Calculations on Sr2LaBiAlO4 (space group P4/nmm) with DFT (PBEsol) yield a total moment μ_tot of 0.00 μB per formula unit. With r2SCAN meta-GGA, we obtain for OsZr5Te3 (space group C2/m, #12) a net magnetic moment of 0.00 μB/formula unit. Calculations on WAlSr3N5 (space group C2/c, #15) with r2SCAN meta-GGA yield a magnetic moment per formula unit of 0.00 μB. Calculations on SnPt2U2 (space group P4/mbm, #127) with HSE06 hybrid DFT (remark: other calculations of this phase find no net moment) yield a magnetic moment per formula unit of 4.39 μB. Calculations on AlBePt2 (space group P21, #4) with r2SCAN meta-GGA yield a total spin moment of 0.00 μB per formula unit. Calculations on Sc2Pr2BaO7 (space group P42/mnm, #136) with r2SCAN meta-GGA (remark: 4f moments left out) yield a total spin moment of 0.00 μB per formula unit. Calculations on Mo2Ru3KO14 (space group R-3m, #166) with r2SCAN+U (remark: the magnetic order is undecided) yield a total moment μ_tot of 1.46 μB per formula unit. With DFT (PBEsol), we obtain for Al3CoHf2 (space group P63/mmc, #194) a net magnetisation per formula unit of 1.09 Bohr magnetons. With PBEsol+SOC, we obtain for Ca3Fe2CuO6 (space group C2/m) (remark: another spin order may be lower) a magnetic moment of 6.33 μB per formula unit. Calculations on Zn11Pd6Ce2 (space group R-3m, #166) with DFT (PBE) yield a magnetic moment of 1.87 μB/formula unit. With HSE06 hybrid DFT, we obtain for Mg3SiO (space group Pm-3m, #221) a total spin moment of 0.00 μB per formula unit. Calculations on Sr2Sb (space group I4/mmm, #139) with r2SCAN+rVV10 yield a total spin moment of 0.00 μB per formula unit.